* Ga2Si2O7 (space group C2/c, no. 15), carriers: electrons: HSE06 least vertical distance from the electrons' band to the next, near its edge, in HSE06, up to 5 eV 2.01 eV